First-principles data

r2SCAN+U gives GaTi3O6 [Cmmm] a V/N of 12.6 Å³/atom. HSE06 predicts that KFeAs2O7 [P-1] has a calculated minimum direct energy gap of 4.18 eV. r2SCAN+rVV10 predicts that CuGeO3 (copper metagermanate) [C2/m] (at 300 K) has a lattice thermal conductivity along the a axis within a single 100 nm grain of 3.4 W/(m·K), a lattice thermal conductivity κ_L of an individual 100 nm crystallite along the b axis of 19 W/(m·K) and a phonon thermal conductivity in the c direction inside one 100 nm grain of 2.6 W/(m·K). r2SCAN predicts that Au5Sn2Ge2 [C2/m] has a N(E_F) with SOC of 0.32 per eV per atom. r2SCAN+U gives AgMnPdO4 [Imma] (at 300 K) a lattice thermal conductivity (κ_l) along [100] of 4.7 W/(m·K), a κ_L,b of 5.9 W/(m·K) and a phonon thermal conductivity parallel to c of 3.4 W/(m·K). r2SCAN predicts that PuB4 (plutonium tetraboride) [P4/mbm] has a total magnetic moment per atom of 0.00 Bohr magnetons per atom. r2SCAN gives NbPt5Pd2 [I4/mmm] (on the lattice of NbPt5Cu2) a mean nearest-neighbor separation of 2.694 angstrom and an average Pd-site bond length (12 nearest neighbors) of 2.758 angstrom. HSE06 predicts that Ga3NBi2 [P4/mmm] has an average DOS within approximately ±0.2 eV of the Fermi level of 0.389 states/eV per atom. r2SCAN+rVV10 predicts that non-crystalline Se0.59Ge0.23Sb0.18 (remark: a learned potential made the glass) has a mean Born effective charge of germanium of 2.39 e, a mean Born effective charge of antimony of 2.64 e and a mean Born effective charge of selenium of -1.75 e. r2SCAN gives BaAl2O4 (barium aluminum oxide) [C2] (-1.2% uniaxial strain along [001]) (remark: doubtful) a lowest zone-centre optic mode frequency (negative when imaginary) of 48.19 cm⁻¹, an average high-frequency dielectric constant of 2.860 and a zero-frequency electronic refractive index (directional average) of 1.691. When unstrained BaAl2O4 (P63) is measured, the refractive index is 1.683 (at 589 nm). r2SCAN gives LiTb4Ni [F-43m] a shear modulus G of 16 GPa and a Young's modulus (Y) of 44 GPa. r2SCAN predicts that Y3Pd4Sn [Pm] has a N(E_F) with SOC of 0.52 per eV per atom.